[r2SCAN] NbMoSi2 (Imm2): cell volume = 128.0 Å³, number of formula units Z = 2, volume per atom = 16.00 Å³
[GFN1-xTB (tight binding)] Nb3WS8 (R-3m, rhombohedral): cell volume (hexagonal axes, Z = 3) = 583.1 Å³
[MACE-MPA-0 (machine-learned potential)] hcp cobalt: cell volume (2 atoms) = 21.73 Å³, volume per atom = 10.87 Å³
[HSE06] Ba2AgSi (R3m, rhombohedral): cell volume (hexagonal axes) = 501.2 Å³, number of formula units Z = 3
[optB88-vdW] L12 ZrIr3: cell volume (Z = 1) = 63.09 Å³
[PBEsol] Ti2Rh2Co3Ni (Fmmm, orthorhombic): cell volume (32 atoms) = 383.4 Å³
[SevenNet-l3i5 (machine-learned potential)] Gd2La2ON3 (Pm, monoclinic): cell volume = 133.6 Å³, number of atoms in the cell = 8
[PBE] TaTiCN (P4/mmm, tetragonal): cell volume (Z = 1) = 41.87 Å³
[SCAN] VFe (Pm-3m, cubic) (remark: doubtful): cell volume = 25.19 Å³, number of atoms in the cell = 2
[rSCAN] PbSiO4 (I-4, tetragonal): cell volume (Z = 2) = 213.8 Å³
[HSE06] Ga2RuIr (Fm-3m, cubic): cell volume (Z = 4) = 216.4 Å³
[PBE] TaSiCSn (Pmm2, orthorhombic): cell volume (4 atoms) = 68.26 Å³